Computed values

With r²SCAN, we obtain for Ti2VAu (P4/mmm, #123) a unit cell volume of 63.22 Å³, a number of atoms in the cell of 4 and a volume per atom of 15.81 Å³. Calculations on TaGe9 (Cmcm, #63) with r²SCAN yield a unit cell volume (Z = 16) of 3502 Å³ and a volume per atom of 21.89 Å³. Calculations on Ba2IrZnO6 (Fm-3m, #225) with MS-B86bl (remark: not the ground state) yield a unit cell volume (40 atoms) of 546.0 Å³. Calculations on PtIn2GeS5 (C2/m, #12) with r2SCAN+rVV10 yield a unit cell volume of 792.7 Å³ and a number of formula units Z of 4. Calculations on Cs2Li4UO6 (P-3m1, #164) with PBEsol yield a unit cell volume (13 atoms) of 187.9 Å³ and a volume per atom of 14.46 Å³. Calculations on Cr2ZrS4 (C2/m, #12) with PBEsol yield a unit cell volume (14 atoms) of 242.0 Å³. Calculations on Sn2Si3 (Cm, #8) with r2SCAN+rVV10 yield a unit cell volume (20 atoms) of 502.2 Å³. With rev-vdW-DF2, we obtain for rock-salt CsF (Fm-3m) a unit cell volume (8 atoms) of 221.6 Å³. Calculations on Y4ScTe5 (I4/m, #87) with r2SCAN+rVV10 yield a unit cell volume of 563.6 Å³ and a number of formula units Z of 2. Calculations on SrAu3Al3 (Pmmn, #59) with r²SCAN yield a unit cell volume (14 atoms) of 275.2 Å³ and a volume per atom of 19.66 Å³. With SevenNet-l3i5 (machine-learned potential), we obtain for MgZn2O3 (C2/m) a unit cell volume of 240.8 Å³, a number of atoms in the cell of 24 and a volume per atom of 10.03 Å³. With r²SCAN, we obtain for CuAgGa2Br8 (C2, #5) a unit cell volume (Z = 2) of 764.1 Å³. Calculations on Cs2Ag3InTe4 (P42/mcm, #132) with r2SCAN+rVV10 yield a unit cell volume of 655.8 Å³ and a number of formula units Z of 2. With r2SCANh, we obtain for SrMg7Zn4O12 (P3m1, #156) a unit cell volume of 241.0 Å³, a number of formula units Z of 1 and a volume per atom of 10.04 Å³. Calculations on LaYNb2O8 (C2, #5) with MACE-MPA-0+D3(BJ) (machine-learned potential) yield a unit cell volume (24 atoms) of 318.7 Å³. Calculations on LiIr2Sn (Fm-3m, #225) with PBEsol yield a unit cell volume (Z = 4) of 231.7 Å³.